First-principles data

According to r2SCAN+rVV10, amorphous (Ta2O5)0.869(HfO2)0.131 (remark: a learned potential made the glass) has a density of 7.723 g/cm³, a Young's modulus of 111.251 GPa, a mean coordination of the cations of 5.774, a mean bond length of 1.980 Å and a formation energy of -3.075 eV/atom. At the OFR2 level, AuMn2 in I4/mmm, #139 shows a density of 11.58 g/cm³ and a states at Fermi level of 0.30 per eV per atom. According to r²SCAN, CuAl2-type CuIn2 has a density of 8.309 g/cm³, a mean distance to the nearest neighbour of 2.769 Å, a lattice constant a of 6.618 Å, a lattice constant c of 5.351 Å and a mean distance from the In site to its 15 nearest neighbours of 3.223 Å. At the r2SCAN+U level, CrF6Na in R-3, #148 shows a density of 2.88 g/cm³ and an energy above competing phases of -30 meV/atom. At the r²SCAN level, La3NiInS7 in P63 shows a density of 4.69 g/cm³, an energy above competing phases of 93 meV/atom and a cohesive energy of 5.03 eV/atom. According to r²SCAN, MnNb6O4 in P4/mmm has a density of 7.60 g/cm³, a cohesive energy of 6.40 eV/atom and a states at Fermi level of 0.432 per eV per atom. According to r2SCAN+rVV10, LiSe8Sn4 in F-43m, #216 has a density of 5.54 g/cm³, an energy above competing phases of 8 meV/atom, a cohesive energy of 3.41 eV/atom and a states at Fermi level of 0.20 per eV per atom. At the r²SCAN level, amorphous Fe79W13Ta8 (at.%) (remark: a learned potential made the glass) shows a density of 10.6 g/cm³.